We ran r²SCAN, intrinsic part, bands filled at 300 K on HfVP (hafnium vanadium phosphide) (space group Pnma, #62) and found that its spin Hall conductivity in r2SCAN is -668 ħ/e S/cm and its spin Hall conductivity in r2SCAN with the spin along its own flow is 101 ħ/e S/cm.